DFT results

Cd2SnGeP4 (space group I-4), at 600 K
functional: DFT (r2SCAN)
frequency below which heat is carried (50%): 37 cm-1
frequency below which heat is carried (90%): 80 cm-1

CeSb₂ (cerium diantimonide) (space group Cmce), (011) facet
functional: r2SCAN+rVV10
work function: 3.9 eV